Simulation summary

Al₂MgO₄ spinel [Fd3̄m, cubic]; r2SCAN meta-GGA; total magnetic moment 0.00 μB/formula unit
ZrNbMn2 [P4/mmm]; DFT (PBEsol); net moment per formula unit 0.42 μB